Calculated properties

In the lab, NaN3 (R-3m) shows a heat capacity of 80 J/(mol K) (298 K). Within r2SCAN, harmonic, at constant volume, NaN3 (I4/mcm) is found to have a constant-volume heat capacity at 298 K (r2SCAN, harmonic approximation) of 70.8 J/(mol K). Within DFT-r2SCAN, monoclinic RuPS (P2$_{1}$/c, No. 14) is found to have an isochoric molar heat capacity at 50 K of 4.2 J/(mol K), an isochoric molar heat capacity at 100 K of 21.6 J/(mol K), an isochoric molar heat capacity at 200 K of 50.1 J/(mol K), an isochoric molar heat capacity at 298 K of 61.8 J/(mol K), an isochoric molar heat capacity at 600 K of 71.1 J/(mol K) and an isochoric molar heat capacity at 1000 K of 73.5 J/(mol K). rhombohedral Hf$_{2}$Al$_{4}$C$_{5}$ (R$\bar{3}$m, No. 166) was studied in DFT-r2SCAN, where its energy above the ground-state hull equals 19 meV/atom, its cohesive energy of the solid equals 6.45 eV/atom, its N(E$_{F}$) equals 0.16 per eV per atom, its bare linear specific-heat coefficient γ$_{b}$ equals 4.1 mJ/(mol K²), its ρ equals 6.71 g/cm³ and its spin-orbit-corrected formation energy per atom equals -0.526 eV/atom. Within DFT-r2SCAN, orthorhombic CaCu$_{5}$Si$_{2}$ (Immm, No. 71) is found to have an energy above the ground-state hull of 62 meV/atom, a cohesive energy of the solid of 4.07 eV/atom, a N(E$_{F}$) of 0.36 per eV per atom, a bare linear specific-heat coefficient γ$_{b}$ of 6.72 mJ/(mol K²) and a ρ of 5.85 g/cm³.